DFT results

| formula | symmetry | system | theory | cell volume per atom [Å³ per atom] |
|---|---|---|---|---|
| ThCeCa2P4 | No. 10 | - | r2SCAN+rVV10 | 25.0 |
| AlHg2KS4 | No. 23 | at 1 GPa | mBEEF | 26.3 |
| Ni2NbS3 | No. 11 | - | r2SCAN+rVV10 | 17.0 |
| Al2PtSr | No. 63 | - | r²SCAN | 22.3 |